When a Cl vacancy in ScOCl in Pmmn is calculated with r2SCAN+rVV10 with HSE06 band edges (remark: further charges may be stable), the unpaired electrons (charge +1) is 0.00 and the unpaired electrons (charge 0) is 1.
We ran r2SCAN+rVV10 on Pnma YAlO3(001) on I-42d CuGaS2(110), fit 2 and found that its work of separation is 1.40 J/m², its shortest distance across is 1.90 Å and its interface dipole is -1.10 eV.
We ran r2SCAN+rVV10 on Nb2PdSe4S2 in C2/m and found that its band centre from the Fermi level (filled shells, S 3p) is -3.34 eV.
When amorphous In66Sn17Zn17 oxide is calculated with r2SCAN with HSE06's shift (remark: a learned potential made the glass), the refractive index at 633 nm is 2.142.
We ran r2SCAN+rVV10 on GaNb4Te6Se2 in Imm2 and found that its electron mass (along b) is 0.62 m_e, its electron mass (along a) is 0.74 m_e and its electron mass (along c) is 3.0 m_e.
When Sn-119 Moessbauer spectrometry of Sr3SnTe4 in P4/mmm is calculated with r2SCAN+rVV10, the isomer shift against CaSnO3 or SnO2 (Sn) is 3.70 mm/s, the quadrupole splitting (Sn) is -0.13 mm/s, the field gradient Vzz (Sn) is 1.58 ×10²¹ V/m² and the field gradient's asymmetry (Sn) is 0.00.
When Tl3SnV2F9 in P-3m1 is calculated with r2SCAN+U, the energy above hull is 90 meV/atom, the density is 6.78 g/cm³ and the formation energy with spin-orbit coupling is -2.393 eV/atom.
We ran r2SCAN on LaAl3C3 in P63/mmc and found that its volume is 13.4 Å³/atom.